First-principles data

r²SCAN predicts that Hf5AlPb2 (I4/mcm) has an interband ε2 (3 eV) of 13 and an interband ε2 (5 eV) of 9.8. r²SCAN predicts that a (101) slab of orthorhombic calcium manganite (remark: may be polar) has a surface energy of 1.4 J/m². r²SCAN gives Ge1 Si1 Sr2 (P2_1/m, #11) a states at the Fermi level of 0.28 per eV per atom. r2SCAN+rVV10 gives a-Si24.1Zn6.6Al5.8O63.5 (remark: a learned potential made the glass) a harmonic heat capacity (100 K) of 0.257 J/(g K), a harmonic heat capacity (150 K) of 0.395 J/(g K), a harmonic heat capacity (200 K) of 0.510 J/(g K), a harmonic heat capacity (250 K) of 0.606 J/(g K), a harmonic heat capacity (300 K) of 0.684 J/(g K) and a harmonic heat capacity (400 K) of 0.802 J/(g K). HSE gives Br7 Cs2 In1 Sn2 (I4/mmm, #139) a calculated band gap of 1.4 eV. r2SCAN with HSE06 band edges gives a TiSi contact to InGaP2 (110) (remark: this method failed a lab check: a barrier's change between two contacts on one III–V crystal; this method failed a lab check: a barrier's change between two nitrides or other such compounds on Si or Ge) an electron barrier of 0.89 eV and a hole barrier of 0.84 eV. r2SCAN+rVV10 shifted to the HSE06 gap gives Cl1 Li1 Se1 Sr1 (R-3m, #166) an onset of direct absorption at 1 per μm of 4.57 eV, a calculated onset above band gap of 0.16 eV, an onset of direct absorption at 10 per μm of 5.00 eV, a direct absorption at 589 nm of 0.00 per μm and an efficiency of an ideal solar cell 0.5 μm thick by direct absorption of 0.0 %. r²SCAN gives Ir1 O5 Ra2 (Pnma, #62) a formation energy of -2.0 eV per atom. r²SCAN predicts that cubic perovskite CsHgF3 has an electrons per atom (filled shells, Cs 5p) of 6.0, a band centre from the valence band top (filled shells, Cs 5p) of -6.20 eV, an electrons per atom (filled shells, Hg 5d) of 9.9, a band centre from the valence band top (filled shells, Hg 5d) of -4.44 eV, an electrons per atom (filled shells, F 2p) of 5.8 and a band centre from the valence band top (filled shells, F 2p) of -2.72 eV. r²SCAN gives Sc3NS2 (P-3m1) a resistivity times mean free path along worst axis of 15.3 ×10⁻¹⁶ Ω m². r2SCAN+U predicts that Ce1 F4 K1 (Pnma, #62) has a rms displacement at 298 K (F, a) of 0.111 Å, a rms displacement at 298 K (F, b) of 0.108 Å and a rms displacement at 298 K (F, c) of 0.112 Å. GW (G0W0@r2SCAN) predicts that alpha-alumina has a calculated least direct gap of 9.64 eV, a quasiparticle weight at valence top of 0.82 and a quasiparticle weight at conduction bottom of 0.86. Measurements on it find a band gap of 8.7 eV (hR10, ceramic, >99% purity). r²SCAN gives Al1 H7 Sr2 (C2/c, #15) a formation energy of -0.5 eV per atom. r²SCAN gives CaMg2Ga2N4 (Cm) (at 600 K) a lattice thermal conductivity of 4.8 W/(m K), an isotopically pure lattice thermal conductivity of 4.8 W/(m K), a lattice thermal conductivity in 100 nm grains of 3.8 W/(m K), a lattice thermal diffusivity of 1.6 mm²/s, an isochoric heat capacity of 3.07 MJ/(m³ K) and a heat capacity weighted anharmonic linewidth percent of frequency of 3.1. r2SCAN + SOC predicts that Se4 Te1 V1 (C2/m, #12) has an orbital moments (spins along b, V) of -0.035 μB. r²SCAN gives germanium-I (at a temperature of 300 K) a frequency below which heat is carried (50%) of 55 cm-1 and a frequency below which heat is carried (90%) of 139 cm-1. r2SCAN+DMFT at 600 K with a fixed double counting, paramagnetic, from the conductivity under 0.5 eV gives DyFe2Co9 (P4/mbm) a plasma energy of the conductivity under 0.5 eV by DMFT of 5.05 eV. r2SCAN with HSE06 band edges predicts that the Li_Ca defect in Ca1 Cu2 O4 (I4_1/a, #88) (atomic chemical potentials pinned by the products of host decomposition) has a formation energy with Fermi level in mid gap of 2.62 eV. r²SCAN gives Ag1 Ga1 In1 Zr1 (Pmmm, #47) an interband ε2 (0.5 eV) of 23, an interband ε2 (0.75 eV) of 22, an interband ε2 (1 eV) of 21, an interband ε2 (1.25 eV) of 18, an interband ε2 (1.5 eV) of 18 and an interband ε2 (2 eV) of 21. r²SCAN gives Au1 In2 Pd2 (Cmc2_1, #36) (remark: metallic, and in good metals electrons carry most of the heat) a bulk over shear modulus of 4.13, a longitudinal sound speed of 3.67 km/s, a transverse sound speed of 1.57 km/s, a mean sound speed of 1.77 km/s, a Debye temperature of 201 K and a minimum lattice thermal conductivity of 0.55 W/(m K). HSE06 + SOC predicts that Au1 Ge1 P1 (C2, #5) has a undoped conductivity over relaxation time (300 K) of 2.3e-05 ×10¹⁸ per Ω m s, a undoped conductivity over relaxation time (600 K) of 0.021 ×10¹⁸ per Ω m s and a undoped conductivity over relaxation time (900 K) of 0.30 ×10¹⁸ per Ω m s. r²SCAN predicts that Fe5CoPt4 (Pmmm) has a field gradient Vzz (Co) of 4.67 ×10²¹ V/m², a field gradient's asymmetry (Co) of 0.73, a quadrupole coupling size (Co) of 47.4 MHz and a highest NQR line (Co) of 9.57 MHz. r²SCAN predicts that Ba2 O9 P2 Te1 (P-1, #2) has a mean linear thermal expansion at 300 K of 12.0 ppm/K, a mean linear thermal expansion from 300 to 1000 K of 13.1 ppm/K, a fully quasi harmonic thermal expansion at 300 K of 12.8 ppm/K, a mean Gruneisen parameter at 300 K of 0.99, a thermal pressure at 300 K of 1.9 MPa/K and a zero point swelling of 0.72 % of volume. r²SCAN predicts that O7 Ti1 V2 (Pa-3, #205) has a volume of 16 Å³ per atom.